[r2SCAN] MgSO3 (magnesium sulfite) in P21/c, No. 14: electron band mass = 1.70 m0
[LDA] Ga2Te3 in I41md: electron band mass = 0.33 m0 [experiment: Ga2Te3 (α, cubic, F-43m): electron mass 0.39 m_e]
[TASK] AuCN (gold(I) cyanide) in R3m, No. 160: electron band mass = 0.45 m0
[LDA] Cs2Sn2O3 in R-3m, No. 166: electron band mass = 0.24 m0
[r2SCAN] C6H11NO2 in Pna21, No. 33, under 4 GPa: electron band mass = 1.88 m0
[HSE03] CClN in Imm2, No. 44 (remark: doubtful): electron band mass = 0.80 m0
[r2SCAN] K2Os(NO)(NO2)2Cl3 in P21/m, No. 11: electron band mass = 6.90 m0
[mBEEF] Al3InSi2S2 in C2: electron band mass = 0.48 m0